Simulation summary

BiPb₂TaO₆ (Amm2) was studied in SevenNet-l3i5 (machine-learned potential), where its unit cell volume (Z = 2) equals 359.6 Å³.

MgSnPAs (R3m) was studied in MACE-MPA-0 (machine-learned potential), where its volume of the conventional unit cell (hexagonal axes) equals 323.6 Å³ and its number of formula units Z equals 3.

Within PBEsol, rock-salt AlP is found to have a conventional cell volume (Z = 4) of 127.6 Å³.

Cu₂SnS₃ (Cc) was studied in PBE+D3, where its unit-cell volume equals 473.8 Å³, its number of formula units Z equals 4 and its volume per atom equals 19.74 Å³.

Mg₄RhZn (P4/mmm) was studied in SevenNet-l3i5 (machine-learned potential), where its unit cell volume (6 atoms) equals 109.2 Å³ and its volume per atom equals 18.20 Å³.

Within r2SCAN, LaTiNbO₆ (Cm) is found to have a cell volume of 250.0 Å³ and a number of atoms in the cell of 18.

Nb₄W₃Al (Pmmm) was studied in PBEsol, where its volume of the unit cell (Z = 1) equals 132.0 Å³ and its volume per atom equals 16.50 Å³.

ordered Sn₀.₅Si₀.₅O₂ (P2₁/c) was studied in PBEsol, where its volume of the unit cell equals 118.0 Å³ and its number of atoms in the cell equals 12.

PdNi₂Zn (P4/mmm) was studied in PET-OMat-S (machine-learned potential), where its unit cell volume equals 50.51 Å³ and its number of formula units Z equals 1.

SiC (Cmmm) was studied in vdW-DF3-opt1, where its conventional cell volume equals 116.2 Å³ and its number of atoms in the cell equals 8.

Within r2SCAN, Cs2LiTiCl6 (P-3m1) is found to have a unit cell volume (10 atoms) of 278.5 Å³.

CaGa₂Sn (Pnma) was studied in r2SCAN, where its volume of the unit cell equals 377.8 Å³ and its number of formula units Z equals 4.

Within r2SCAN, Ca₂Si (Fm3̄m) is found to have a unit cell volume (Z = 4) of 368.3 Å³.

NiPd₃Pt₄Sn₄ (Cm) was studied in PET-OMat-S (machine-learned potential), where its conventional cell volume equals 420.5 Å³, its number of formula units Z equals 2 and its volume per atom equals 17.52 Å³.

Within LDA, ε-FeSi is found to have a cell volume V (Z = 4) of 84.12 Å³.

Within r2SCAN, Na₃Mn₃BiP₂ (C2/m) is found to have a unit cell volume of 765.0 Å³, a number of atoms in the cell of 36 and a volume per atom of 21.25 Å³.